1. Zn2Sn2As3N [C2]: DFT (r2SCAN) Fermi-level DOS including spin-orbit effects 0.00 per eV per atom
2. Hf$_{2}$NiPt$_{9}$ [P4/mmm]: DFT (r2SCAN) Fermi-level DOS including spin-orbit effects 0.65 per eV per atom, cohesive energy with SOC 6.02 eV/atom
3. Ni$_{3}$Ir$_{2}$Pt$_{2}$ [C2/m]: DFT (r2SCAN) Fermi-level DOS including spin-orbit effects 1.19 per eV per atom, cohesive energy with SOC 5.25 eV/atom
4. rock salt SnAs [Fm$\bar{3}$m]: DFT (r2SCAN) Fermi-level DOS including spin-orbit effects 0.31 per eV per atom
5. Sc$_{2}$Hf$_{4}$Sn$_{3}$N$_{3}$ [C2/c]: DFT (r2SCAN) Fermi-level DOS including spin-orbit effects 0.35 per eV per atom
6. Fe$_{3}$Te$_{2}$ [Ibam]: r2SCAN+rVV10 Fermi-level DOS including spin-orbit effects 0.44 per eV per atom
7. TiV$_{5}$Ir$_{2}$ [P$\bar{4}$m2]: DFT (r2SCAN) Fermi-level DOS including spin-orbit effects 0.57 per eV per atom, cohesive energy with SOC 5.65 eV/atom
8. Hf2TiGa [P4/mmm]: DFT (r2SCAN) Fermi-level DOS including spin-orbit effects 0.78 per eV per atom
9. ZrPtAu [Cmcm]: DFT (r2SCAN) Fermi-level DOS including spin-orbit effects 0.33 per eV per atom
10. BaY$_{5}$Bi$_{6}$ [C2/m]: r2SCAN+rVV10 Fermi-level DOS including spin-orbit effects 0.25 per eV per atom
11. HfNb2Cr8Al [R3m]: DFT (r2SCAN) Fermi-level DOS including spin-orbit effects 0.60 per eV per atom, cohesive energy with SOC 4.07 eV/atom
12. HfNbMo [I4mm]: DFT (r2SCAN) Fermi-level DOS including spin-orbit effects 1.23 per eV per atom